r2SCAN and HSE06 predicts that Sr₂CuO₂(CO₃) (space group I4/m, no. 87) has a static dielectric constant κ of 12. r2SCAN+D3, with HSE06's ε∞ gives HoFeO₃ perovskite a static dielectric constant κ of 27. PBEsol predicts that Cs2PtI2Br2 (space group Pmm2) has a static dielectric constant κ of 6. r²SCAN gives SiO₂ (space group C222₁, no. 20) a static dielectric constant κ of 4. Experiment gives SiO2 (phase not stated) a static permittivity of 4 (298 K). PBEsol predicts that BaHSCl (space group P63mc) has a static dielectric constant κ of 8. LDA gives B1 BeO a static dielectric constant κ of 198. When BeO (P63mc) is measured, the static permittivity is 6.6. BLYP predicts that CaNb2O6 (space group Pbcn) has a static dielectric constant κ of 22. When it is measured, the static permittivity is 22.8 (298 K, component 11, at 5-500 kHz). r2SCAN+D3(BJ)-ATM predicts that KLuO2 (space group P63/mmc) has a static dielectric constant κ of 13. r²SCAN predicts that Mg4CdS5 (space group I-4m2) has a static dielectric constant κ of 7. HSE06 predicts that 2H-SnS₂ (space group P3̄m1, no. 164) has a static dielectric constant κ of 11. In the lab, it shows a static permittivity of 6.2 (along c, infrared reflectivity). PBE0 predicts that HfZrO₄ (space group Cmmm, no. 65) has a static dielectric constant κ of 28. Measurements on Hf0.5Zr0.5O2 (alloy, mixed orthorhombic/tetragonal) find a static permittivity of 61 (298 K, 10 nm ALD film, oxygen-deficient (0.1 s ozone dose), 1 kHz, zero bias, small-signal capacitance). r2SCAN and r2SCAN+rVV10 predicts that CdBeTe₂ (space group Cm, no. 8) has a static dielectric constant κ of 10.